Formula, Space group, Functional, Result
NbWB2, Amm2, DFT (r2SCAN), volume per atom 10.8 Å³/atom
Be4Mn2As2Te3, I-4m2, DFT (r2SCAN), maximum local magnetic moment 3.89 μ_B; magnetic polarization J 0.00 T; energy by which FM order is favored over the best competing order -471 meV per magnetic atom